- ZnIn2Te4 (space group I-4): r2SCAN+rVV10 rise of the highest Raman-active line for 1% of linear compression 6.43 cm⁻¹